r2SCAN+U predicts that erbium ferrite orthoferrite (at 300 K) has a median free path (heat carriers) of 54 nm, a median speed (heat carriers) of 2.9 km/s and a median lifetime (heat carriers) of 15 ps.
r²SCAN predicts that lanthanum orthotellurate in P321, no. 150 has an electron mass (in the ab plane) of 1.5 m_e and an electron mass (along c) of 0.73 m_e.
r²SCAN gives MgCa$_2$AsP in Cmc2$_1$, no. 36 an elastic constant (C11) of 117 GPa, an elastic constant (C12) of 31.4 GPa, an elastic constant (C13) of 31.0 GPa, an elastic constant (C22) of 89.4 GPa, an elastic constant (C23) of 31.3 GPa and an elastic constant (C33) of 72.0 GPa.
r²SCAN gives Pd$_6$VHf in P4/mmm, no. 123 a states at the Fermi level per eV per atom of its element (Hf 5d) of 0.22, a states at the Fermi level per eV per atom of its element (V 3d) of 0.98 and a states at the Fermi level per eV per atom of its element (Pd 4d) of 0.091.
r2SCAN+U+rVV10 predicts that RbTl2VCl6 in R-3 has a net magnetic moment of 0.20 μB/atom.
r²SCAN predicts that Cu3Au12Al in P4/mmm has an interband ε2 (0.5 eV) of 116, an interband ε2 (0.75 eV) of 44, an interband ε2 (1 eV) of 19, an interband ε2 (1.25 eV) of 10, an interband ε2 (1.5 eV) of 5.9 and an interband ε2 (2 eV) of 4.4.
TPSSh gives HgCdBe$_6$S$_8$ in F$\bar{4}$3m, no. 216 a calculated band gap of 3.35 eV.
PBE0 gives interstitial O in β-Si3N4 in P63/m a metastable transition level above valence band (0/-1) of 2.92 eV.
r²SCAN gives Ho$_3$SbO$_3$ in C2/m, no. 12 a bulk modulus of 113 GPa.
r2SCAN+U predicts that UNaKBr$_6$ in P$\bar{3}$1c, no. 163 has a hole mass (in the ab plane) of 16 m_e.
r2SCAN+U gives the (001) surface of NiSeO3 in Pnma (ending in O over 2 O) an empty surface states below conduction bottom of 0.27 eV and a tensile surface stress averaged over directions of 0.0 N/m.
r2SCAN with HSE06 band edges predicts that O vacancy in X2-Y2SiO5 in C2/c (site 8f at 0.09 0.5 0.14) (remark: further charges may be stable) has an emission width at 300 K (electron capture at charge +1) of 0.76 eV.